Q: What does PBEsol give for F6 Ho1 Na1 Rb2 (I4/m)?
A: The unit-cell volume is 343.9 Å³, the number of formula units Z is 2 and the volume per atom is 17.19 Å³.

Task: estimate the r2SCAN result for Ca1 Cu3 Mn3 O12 Ru1 (R$\bar{3}$).
Answer: unit-cell volume (hexagonal axes) 571.2 Å³ and number of atoms in the cell 60